First-principles data

tetragonal BaCdSb$_2$ in I4/mmm, electrons as charge carriers
functional: r2SCAN + SOC
remark: The undoped crystal's own electrons and holes change the coefficient by 10 μV/K or more up to 10²⁰ per cm³ at 300 K, up to 10²⁰ at 600 K and up to 10²⁰ at 900 K, and the second set's often at heavier doping and lower temperature too. Those values hang on the overlap, and on giving electrons and holes the same relaxation time. r2SCAN can close a real gap
(S²σ/τ)_max at room temperature: 49 ×10¹⁰ W/(m K² s)

hexagonal As$_2$NiZr$_2$ in P6$_3$/mmc, electrons as charge carriers
functional: HSE06 + SOC
(S²σ/τ)_max at T = 600 K: 18 ×10¹⁰ W/(m K² s)
(S²σ/τ)_max at T = 900 K: 32 ×10¹⁰ W/(m K² s)